First-principles data

According to r²SCAN, monoclinic Al2 Au3 Zr2 (No. 12) has an energy above hull (E_hull) of 69 meV atom⁻¹, a cohesive energy of 4.70 eV/atom, a Fermi-level density of states of 0.37 per eV per atom, a band value of the electronic specific heat coefficient of 6.02 mJ/(mol K²), a mass per unit volume of 10.81 g/cm3 and a formation energy E_f calculated with spin–orbit coupling (SOC) of -0.611 eV/atom.
At the r²SCAN level, Ca3Au8Sn (R3m) shows an energy above hull (E_hull) of 85 meV atom⁻¹, a cohesive energy of 3.62 eV/atom, a Fermi-level density of states of 0.28 per eV per atom, a band value of the electronic specific heat coefficient of 7.9 mJ/(mol K²), a mass per unit volume of 11.96 g/cm3 and a formation energy E_f calculated with spin–orbit coupling (SOC) of -0.557 eV/atom.
According to r²SCAN, orthorhombic Fe4 Ga1 V1 (No. 65) has an energy above hull (E_hull) of 22 meV atom⁻¹, a cohesive energy of 4.48 eV/atom, a Fermi-level density of states of 0.63 per eV per atom, a band value of the electronic specific heat coefficient of 8.88 mJ/(mol K²) and a mass per unit volume of 7.73 g/cm3.
According to r²SCAN, hexagonal Ba1 Ge4 Pd6 (No. 187) has an energy above hull (E_hull) of 33 meV atom⁻¹, a cohesive energy of 4.41 eV/atom, a Fermi-level density of states of 0.39 per eV per atom, a band value of the electronic specific heat coefficient of 10.2 mJ/(mol K²) and a mass per unit volume of 9.30 g/cm3.
At the r²SCAN level, orthorhombic Ba1 Ge5 (No. 74) shows an energy above hull (E_hull) of 126 meV atom⁻¹, a cohesive energy of 3.76 eV/atom, a Fermi-level density of states of 0.23 per eV per atom, a band value of the electronic specific heat coefficient of 3.30 mJ/(mol K²) and a mass per unit volume of 5.81 g/cm3.
According to r²SCAN, cubic Au1 Ca1 In1 La1 (No. 216) has an energy above hull (E_hull) of 51 meV atom⁻¹, a cohesive energy of 3.67 eV/atom, a Fermi-level density of states of 0.67 per eV per atom, a band value of the electronic specific heat coefficient of 6.28 mJ/(mol K²), a mass per unit volume of 7.40 g/cm3 and a formation energy E_f calculated with spin–orbit coupling (SOC) of -0.709 eV/atom.
At the r²SCAN level, rhombohedral Fe3 N1 Zn1 (No. 166) shows an energy above hull (E_hull) of 17 meV atom⁻¹, a cohesive energy of 4.11 eV/atom, a Fermi-level density of states of 0.59 per eV per atom, a band value of the electronic specific heat coefficient of 6.95 mJ/(mol K²) and a mass per unit volume of 7.38 g/cm3.
According to r²SCAN, cubic Co1 Ir1 Ti1 Zn1 (No. 216) has an energy above hull (E_hull) of 0.0 meV atom⁻¹, a cohesive energy of 5.05 eV/atom, a Fermi-level density of states of 0.27 per eV per atom, a band value of the electronic specific heat coefficient of 2.52 mJ/(mol K²), a mass per unit volume of 11.39 g/cm3 and a formation energy E_f calculated with spin–orbit coupling (SOC) of -0.542 eV/atom.
According to r²SCAN, YMnPt6 (P4/mmm) has an energy above hull (E_hull) of 24 meV atom⁻¹, a cohesive energy of 5.94 eV/atom, a Fermi-level density of states of 0.83 per eV per atom, a band value of the electronic specific heat coefficient of 15.60 mJ/(mol K²), a mass per unit volume of 16.93 g/cm3 and a formation energy E_f calculated with spin–orbit coupling (SOC) of -0.725 eV/atom.
According to r²SCAN, orthorhombic Ca1 Fe5 P3 (No. 63) has an energy above hull (E_hull) of 42 meV atom⁻¹, a cohesive energy of 4.45 eV/atom, a Fermi-level density of states of 0.40 per eV per atom, a band value of the electronic specific heat coefficient of 8.55 mJ/(mol K²) and a mass per unit volume of 5.47 g/cm3.
At the r²SCAN level, CaCuF6 (R-3m) shows an energy above hull (E_hull) of 68 meV atom⁻¹, a cohesive energy of 3.77 eV/atom, a Fermi-level density of states of 0.22 per eV per atom, a band value of the electronic specific heat coefficient of 4.16 mJ/(mol K²) and a mass per unit volume of 3.97 g/cm3.
At the r2SCAN+rVV10 level, orthorhombic Ag2 Ge1 Sr1 Te4 (No. 23) shows an energy above hull (E_hull) of 27 meV atom⁻¹, a cohesive energy of 3.33 eV/atom, a Fermi-level density of states of 0.06 per eV per atom, a band value of the electronic specific heat coefficient of 1.04 mJ/(mol K²), a mass per unit volume of 6.04 g/cm3 and a formation energy E_f calculated with spin–orbit coupling (SOC) of -0.526 eV/atom.
At the r²SCAN level, tetragonal Rh4 Ti5 W1 (No. 123) shows an energy above hull (E_hull) of 31 meV atom⁻¹, a cohesive energy of 5.98 eV/atom, a Fermi-level density of states of 0.81 per eV per atom, a band value of the electronic specific heat coefficient of 19.1 mJ/(mol K²), a mass per unit volume of 9.27 g/cm3 and a formation energy E_f calculated with spin–orbit coupling (SOC) of -0.663 eV/atom.
According to r²SCAN, CrAg2Au8 (P-1) has an energy above hull (E_hull) of 19 meV atom⁻¹, a cohesive energy of 3.38 eV/atom, a Fermi-level density of states of 0.29 per eV per atom, a band value of the electronic specific heat coefficient of 7.6 mJ/(mol K²), a mass per unit volume of 16.09 g/cm3 and a formation energy E_f calculated with spin–orbit coupling (SOC) of -0.056 eV/atom.
At the r2SCAN+rVV10 level, cubic Bi1 Hg1 Na1 (No. 216) shows an energy above hull (E_hull) of 75 meV atom⁻¹, a cohesive energy of 1.67 eV/atom, a Fermi-level density of states of 0.11 per eV per atom, a band value of the electronic specific heat coefficient of 0.81 mJ/(mol K²), a mass per unit volume of 8.14 g/cm3 and a formation energy E_f calculated with spin–orbit coupling (SOC) of -0.231 eV/atom.
At the r²SCAN level, monoclinic Ba4 F2 N1 O1 (No. 10) shows an energy above hull (E_hull) of 69 meV atom⁻¹, a cohesive energy of 4.60 eV/atom, a Fermi-level density of states of 0.25 per eV per atom, a band value of the electronic specific heat coefficient of 4.64 mJ/(mol K²) and a mass per unit volume of 5.84 g/cm3.
According to r²SCAN, Ir2VSi (P4/mmm) has an energy above hull (E_hull) of 74 meV atom⁻¹, a cohesive energy of 6.53 eV/atom, a Fermi-level density of states of 0.36 per eV per atom, a band value of the electronic specific heat coefficient of 3.36 mJ/(mol K²), a mass per unit volume of 14.28 g/cm3 and a formation energy E_f calculated with spin–orbit coupling (SOC) of -0.612 eV/atom.
At the r²SCAN level, hexagonal P2 Pt1 Th2 (No. 194) shows an energy above hull (E_hull) of 0.0 meV atom⁻¹, a cohesive energy of 6.48 eV/atom, a Fermi-level density of states of 0.21 per eV per atom, a band value of the electronic specific heat coefficient of 2.50 mJ/(mol K²), a mass per unit volume of 10.78 g/cm3 and a formation energy E_f calculated with spin–orbit coupling (SOC) of -1.614 eV/atom.
At the r²SCAN level, tetragonal B4 Co4 Nd1 (No. 86) shows an energy above hull (E_hull) of 0.0 meV atom⁻¹, a Fermi-level density of states of 0.42 per eV per atom, a band value of the electronic specific heat coefficient of 8.82 mJ/(mol K²), a mass per unit volume of 7.54 g/cm3 and a net non-4f magnetic moment of 0.00 μB per formula unit.
According to r²SCAN, Ni5PtSn2 (I4/mmm) has an energy above hull (E_hull) of 41 meV atom⁻¹, a cohesive energy of 4.61 eV/atom, a Fermi-level density of states of 0.43 per eV per atom, a band value of the electronic specific heat coefficient of 8.08 mJ/(mol K²), a mass per unit volume of 11.34 g/cm3 and a formation energy E_f calculated with spin–orbit coupling (SOC) of -0.172 eV/atom.
At the r²SCAN level, tetragonal La1 Os2 Si2 (No. 139) shows an energy above hull (E_hull) of 0.0 meV atom⁻¹, a cohesive energy of 6.66 eV/atom, a Fermi-level density of states of 0.42 per eV per atom, a band value of the electronic specific heat coefficient of 4.95 mJ/(mol K²), a mass per unit volume of 10.64 g/cm3 and a formation energy E_f calculated with spin–orbit coupling (SOC) of -0.742 eV/atom.
At the r2SCAN+rVV10 level, monoclinic Pt2 S1 Te3 (No. 12) shows an energy above hull (E_hull) of 69 meV atom⁻¹, a cohesive energy of 4.17 eV/atom, a Fermi-level density of states of 0.20 per eV per atom, a band value of the electronic specific heat coefficient of 2.82 mJ/(mol K²), a mass per unit volume of 8.55 g/cm3 and a formation energy E_f calculated with spin–orbit coupling (SOC) of -0.345 eV/atom.
At the r²SCAN level, PrP2 (P21/c) shows an energy above hull (E_hull) of 17 meV atom⁻¹, a Fermi-level density of states of 0.04 per eV per atom, a band value of the electronic specific heat coefficient of 0.24 mJ/(mol K²) and a mass per unit volume of 5.05 g/cm3.
At the r²SCAN level, tetragonal Fe1 Rh3 (No. 139) shows an energy above hull (E_hull) of 27 meV atom⁻¹, a cohesive energy of 5.34 eV/atom, a Fermi-level density of states of 0.72 per eV per atom, a band value of the electronic specific heat coefficient of 6.80 mJ/(mol K²) and a mass per unit volume of 11.25 g/cm3.